Computed values

We ran r²SCAN+U on Sr7Cu8ZnO16 (Cm, no. 8) and found that its cell volume (Z = 2) is 833.9 Å³ and its volume per atom is 13.03 Å³.
When BaInN (P4/nmm, no. 129) is calculated with PET-MAD-S 1.6 (machine-learned potential), the cell volume (Z = 2) is 143.3 Å³.
We ran r2SCAN on Ti3VRu2Si4 (Amm2, no. 38) and found that its cell volume is 286.9 Å³ and its number of atoms in the cell is 20.
We ran r2SCAN on NbNiCu2 (F-43m, no. 216) and found that its cell volume (Z = 4) is 205.6 Å³.